DFT results

Calculations on the Pt2HfCa(100) surface (P4/mmm) (top layer half a layer of Pt, then CaHf) with r²SCAN yield an average surface stress (fxx + fyy)/2 (positive in tension) of 0.8 N/m.
Calculations on a random alloy of Ag1.5Cu0.5ZnSiS4 (Pc) with r²SCAN yield a mean atomic volume of 20 A^3/atom.
Calculations on Zn2LaCaSi2 (P-3m1) with r²SCAN yield a C_abs/V of a small sphere in water (400–700 nm) of 14 μm²/μm³ and a C_abs/V of a small sphere in water (700–1350 nm) of 4.0 μm²/μm³.
Calculations on ZnRbCsH4 (Cmcm) with rVV10 yield a computed band gap Eg of 1.6 eV.
With GGA-PBEsol, we obtain for In2PtAg (P4/mmm) (remark: doubtful) a mean carrier speed at the Fermi energy of 10.55 10⁵ m/s.
Calculations on GaSI (Pca21) with r2SCAN+rVV10 yield a formation energy from the elements of -0.7 eV/atom.
With r²SCAN, we obtain for FeTi2B2 (Cmmm) a volume dependence of the magnetic moment, ∂ln m/∂ln V of 5.68 and a bulk modulus of elasticity of 184 GPa.
Calculations on InIr5Y2Si2 (P4/mbm) with r²SCAN yield an interband contribution to ε2 at 3 eV of 11 and an interband contribution to ε2 at 5 eV of 9.2.
With GGA-PBEsol, we obtain for ScRh2NiB (P4/mmm) (+1.5% biaxial strain in the (110) plane) an average DOS within approximately ±0.2 eV of the Fermi level of 0.064 states/eV per atom, a strain energy Es of 6.161 meV atom⁻¹ and a mean in-plane normal stress in the tension-positive convention of 5.074 GPa.
Calculations on Ti5Si (R32) with r²SCAN yield a 450 nm reflectance of 61 %, a 550 nm reflectance of 56 %, a 633 nm reflectance of 58 % and a 650 nm reflectance of 58 %.
Calculations on VSi2O6 (C2/c) with HSE yield a computed lowest direct bandgap of 2.65 eV.
Calculations on Rh4Sn3P (Pm) with r²SCAN yield a modulus of rigidity of 46.2 GPa, a Young's modulus of 125 GPa, a Poisson ratio of 0.35, a theoretical density of 9.50 g/cm3, a bulk modulus of elasticity of 131 GPa and an AU of 2.3.
With r²SCAN, we obtain for Cu6Rh (R-3m) (remark: elastically unstable) an elastic stiffness constant C11 of 287 GPa, an elastic stiffness constant C12 of 136 GPa, an elastic stiffness constant C13 of 99.8 GPa, an elastic stiffness constant C33 of 324 GPa, an elastic stiffness constant C44 of 31.8 GPa and an elastic stiffness constant C14 of 53.6 GPa.
With r²SCAN, we obtain for NiZrHfP (P21/m) a Vzz(P) of 1.05 ×10²¹ V/m² and a ηQ(P) of 0.04.
Calculations on TaSiN3 (C2/m) with r²SCAN yield a formation energy from the elements of -1.1 eV/atom.
Calculations on Cr3InZn2S8 (R-3m) with r²SCAN (remark: without LO-TO splitting) yield an ω_max(Γ) of 380 1/cm.
With r2SCAN and r2SCAN+rVV10, we obtain for Sr2ZnSbAs (Cmc21) a highest polar longitudinal optical phonon frequency of 242 1/cm.
With r2SCAN+rVV10, we obtain for a Pnma SrZrO3(010)/Fm-3m Cu(100) stack (remark: it rests on a soft mode; this method missed its lab check) a film's out-of-plane static permittivity of 34.5.
With r2SCAN+rVV10, we obtain for C12H10CoN6O6 (P21/c) a formation energy from the elements of -0.4 eV/atom.
Calculations on W2NbTa8 (C2/m) with r²SCAN yield an unscreened Drude plasma energy of 5.88 eV, an unscreened plasma energy (minimum over polarisation directions) of 5.64 eV, a lowest-energy plasmon of 22.80 eV, a Q_LSP (−ε′/ε″) at 633 nm of 0.08, a solar-weighted absorptance of an optically thick sample of 34 % and a luminous transmittance of a 10 nm thick film of 29 %.
Calculations on interstitial Br in Zr7O8N4 (P1) with r²SCAN (remark: with the framework broken) yield an E_bind (single Br interstitial) of -5.01 eV.
With HSE, we obtain for CrScTe4 (Imma) a computed band gap Eg of 0.0 eV.
Calculations on LaYRh (P21/c) with r²SCAN yield an average QTAIM charge of La of 1.10 e, an average QTAIM charge of Y of 1.32 e and an average QTAIM charge of Rh of -2.43 e.
With r²SCAN, we obtain for Pd5Si3 (C2/c) an elastic stiffness constant C46 of 6.2 GPa.
With r²SCAN, we obtain for U2As (P21/m) an on-site magnetic moment m_As of -0.06 μ_B.
With r2SCAN+rVV10, we obtain for C6H8CdCl2N2 (P21/m) an isochoric specific heat capacity (298 K) of 0.700 J/g·K.
With r2SCAN+rVV10, we obtain for a fluorine-on-sulfur substitution (FS) (next to 3 Cr) in CrCuSrS3 (P21/m) (F doping level: 8.33%) a total spin magnetic moment of the cell of 13 μ_B and a highest spin moment of any atom of 3.180 μ_B.
With r²SCAN, we obtain for L21 FeRu2Si a net magnetization of 1.0 Bohr magnetons per atom.
With r²SCAN, we obtain for lutetium tungstate (C2/c) an O 2p PDOS per atom integrated over occupied states of 4.8 and a normalized first moment of the occupied O 2p projected density of states about the VBM of -2.26 eV.
With r²SCAN, we obtain for Ga4Mg2Sr (Immm) a colour parameter L* of 77, a CIELAB a* of 1, a CIELAB b* of -1 and a chroma in the CIE L*a*b* colour space of 2.
Calculations on Sr3LaFe2Ta2O12 (P1) with r2SCAN+U yield an electron band mass of 3.70 m0.
Calculations on a self-localized electron in Sr3TeS2 (Immm) with r2SCAN+rVV10 (remark: no self-trapped carrier was found) yield a polaron self-trapping energy of 0.00 eV.